Task: estimate the r2SCAN result for CaLa₂GeN in P4/mmm.
Answer: mean Bader atomic volume of calcium 14.6 Å³, mean Bader atomic volume of lanthanum 24.2 Å³, mean Bader atomic volume of germanium 42.8 Å³ and mean Bader atomic volume of nitrogen 15.7 Å³

Task: estimate the r2SCAN result for Ni₃Ir in Imm2.
Answer: mean Bader atomic volume of nickel 10.3 Å³ and mean Bader atomic volume of iridium 15.6 Å³